hexagonal titanium monoxide (TiO) in P-62m (+4.5% biaxial (0001) strain at constant perpendicular cell length) was studied in PBEsol+DMFT, where its electronic heat capacity coefficient γ equals 0.810 mJ/(mol K²).
Within PBEsol+DMFT, orthorhombic TiAg6Al5 in Cmmm (+0.5% isotropic strain within the (001) plane) is found to have an electronic heat capacity coefficient γ of 15.14 mJ/(mol K²).
TaCoAl5 in P4/mmm was studied in PBEsol+DMFT, where its electronic heat capacity coefficient γ equals 9.352 mJ/(mol K²).
Within PBEsol+DMFT, rhombohedral Ir3Co4 in R3m (+2% [1-100] uniaxial strain) is found to have an electronic heat capacity coefficient γ of 76.30 mJ/(mol K²).